Calculated properties

* Ti3CoPd2Ge3 (space group Amm2): MACE-MPA-0 (machine-learned potential) unit cell volume 271.5 Å³, number of formula units Z 2, volume per atom 15.09 Å³
* SnSeTe (space group P2_1/m, no. 11): DFT-LDA unit cell volume 167.6 Å³, number of formula units Z 2
* Sr3Sm2Zr4F28 (space group P21/c): PBE0 unit cell volume 1512 Å³, number of formula units Z 2
* intermetallic Zr4PdHg (space group P4/mmm, no. 123): TM unit cell volume (Z = 1) 125.5 Å³
* InGaO3 II: vdW-DF3-opt2 unit cell volume 117.3 Å³, number of formula units Z 2
* Cs2IBr (space group R-3m): r2SCAN meta-GGA unit cell volume (hexagonal axes, 12 atoms) 644.9 Å³, volume per atom 53.74 Å³
* cesium silver yttrium bromide CsAgYBr6 (space group C2, no. 5): r2SCAN+rVV10 unit cell volume (Z = 2) 695.9 Å³
* Pd4SiGe3 (space group I4mm, no. 107): PBE+rVV10L unit cell volume 249.1 Å³, number of formula units Z 2
* La7Cu16FeO32 (space group C2): r2SCANh unit cell volume (112 atoms) 1305 Å³, volume per atom 11.65 Å³
* WNi3Cu2 (space group P4/mmm): r2SCAN meta-GGA unit cell volume (Z = 1) 69.91 Å³, volume per atom 11.65 Å³
* intermetallic ZrPdSn (space group P6_3mc, no. 186): MS-PBEl unit cell volume 120.2 Å³, number of formula units Z 2
* strontium iron platinum oxide Sr2FePtO6 (space group C2/m, no. 12): r2SCAN+U unit cell volume 243.8 Å³, number of formula units Z 2
* strontium lead copper arsenide SrPbCu2As2 (space group P-3m1, no. 164): r2SCAN meta-GGA unit cell volume (6 atoms) 131.2 Å³
* C8H15N3O3S (space group P-1, no. 2): r2SCAN+rVV10 unit cell volume (Z = 2) 532.2 Å³
* Na2SrSe2 (space group P-3m1): DFT (PBEsol) unit cell volume 136.0 Å³, number of formula units Z 1
* L11 PtCu (space group R-3m): MACE-MPA-0 (machine-learned potential) unit cell volume (hexagonal axes) 83.94 Å³, number of formula units Z 3